Simulation summary

According to r²SCAN+SOC, HgMg3Se3Te in Amm2, no. 38 (remark: doubtful: it includes the strain energy of another functional's geometry) has an energy of mixing from HgMg3Te4 and HgMg3Se4 in the Amm2 structure of -0.889 meV/atom.